First-principles data

C17H14O3S [P-1] / HSE06 / calculated E$_{gap}$ 3.80 eV
Al$_{3}$FeO$_{8}$Zn$_{2}$ [R-3m, #166] / r²SCAN+U / rms vibrational amplitude of zinc in the c direction at 298 K 0.067 Å / √⟨u_⊥c²⟩ of Zn at 298 K 0.066 Å / rms vibrational amplitude of iron in the c direction at 298 K 0.051 Å / √⟨u_⊥c²⟩ of Fe at 298 K 0.066 Å / rms vibrational amplitude of aluminum in the c direction at 298 K 0.061 Å / √⟨u_⊥c²⟩ of Al at 298 K 0.058 Å
Ir$_{2}$Pt$_{3}$Ti$_{4}$ [C2/m, #12] / r2SCAN / net spin magnetic moment including spin–orbit interaction 1.30 μB per formula unit
Br$_{2}$PtS$_{6}$ [P-1, #2] / r²SCAN+rVV10 / m$_{h}$* at 18° from [1−11] 0.78 m_e / m$_{h}$* at 17° from [11−1] 1.4 m_e / m$_{h}$* at 14° from [011] 2.0 m_e
monoclinic Ir$_{4}$Si$_{5}$(100)/cubic InAs(110) interface / r²SCAN+rVV10 (remark: this method failed a lab check: work of separation) / work of separation 1.33 J/m2
Cl$_{5}$KTl$_{2}$V [Immm, #71] / r²SCAN+U+rVV10 / electron effective mass m$_{e}$* along the a direction 1.5 m_e / electron m* (∥ b) 1.9 m_e / effective mass of electrons along the crystallographic c axis 2.7 m_e
Ag$_{2}$SiTe$_{4}$Zn [I-42m, #121] / r²SCAN+rVV10 / average volume per atom 29.5 Å³/atom
O$_{8}$RbRhSe$_{2}$ [R-3, #148] / r2SCAN / electron effective mass m* 4.60 m_e
1L-LaOBr/1L-HfSe$_{3}$ / r²SCAN+rVV10 with HSE06 band edges / conduction band lineup (LaOBr measured from HfSe$_{3}$) 2.26 eV
PrAl2Si2 [P-3m1] / r2SCAN / ħω_p 4.5 eV / rms Fermi velocity 0.70 ×10⁶ m/s / Allen–Dynes logarithmically averaged phonon energy 20 meV / coupling-weighted RMS phonon energy 28 meV / λ⟨ω²⟩ 230 meV² / phonon energy at which the cumulative electron-phonon coupling λ(ω) reaches half its total 20 meV
GaNi$_{9}$Sc$_{2}$ [P4/mmm, #123], (001)-plane biaxial strain: +2.4% / HSE06 (remark: doubtful: the cells may be in different spin or electronic states, so their differences needn't come from the stated change) / average volume per atom 12.4 Å³/atom
Ag$_{2}$La [Cmcm, #63] / r2SCAN / smallest silver–silver separation d$_{min}$ 2.96 Å / shortest La–Ag bond length 3.17 Å
anti-Ruddlesden-Popper Ca4Sb2O [I4/mmm] / r²SCAN+rVV10 / mean Ca Bader volume 14.3 Å3 / mean Sb Bader volume 51.6 Å3 / mean O Bader volume 16.2 Å3
TmAgTe2 [P-421m] / r²SCAN+SOC (remark: The undoped crystal's own electrons and holes change the coefficient by 10 μV/K or more up to 10¹⁸ per cm³ at 900 K, and the second set's often at heavier doping and lower temperature too. Those values hang on the gap, and on giving electrons and holes the same relaxation time. r2SCAN usually makes a gap too narrow. In the DFT code and without spin-orbit coupling, HSE06 gives these bands a gap of 1.40 eV) / S$_{a}$ (undoped, 600 K) 454 μV/K / S$_{a}$ (undoped, 900 K) 296 μV/K / c-axis Seebeck coefficient α$_{c}$ (undoped, T = 600 K) -245 μV/K / c-axis Seebeck coefficient α$_{c}$ (undoped, T = 900 K) -204 μV/K
ordered Sc$_{0.5}$In$_{0.5}$N [R-3m, #166] / r2SCAN / cell length a 3.265 Å / length of lattice vector c 15.69 Å / density ρ 6.458 g/cm3 / mean nearest-neighbour distance 2.278 Å / shortest Sc–neighbor distance in the first coordination shell 2.261 Å / distance from Sc to its farthest first-shell neighbor 2.261 Å
MgCN2 [P63/mmc], Al on Mg's site / r²SCAN with HSE06 band edges (remark: further charges may be stable) / E$_{ZPL}$ (hole capture, initial charge 0) 3.45 eV / Franck–Condon shift for hole capture at charge 0 2.16 eV / mean phonon energy of the q → q + 1 hole-capture transition with q = 0 102 meV / lower bound on the HR factor for hole capture at charge 0 21.2 / classical barrier height E$_{b}$ for nonradiative h⁺ capture at q = 0 0.19 eV / luminescence peak if a centre of charge 0 captures a hole radiatively 1.29 eV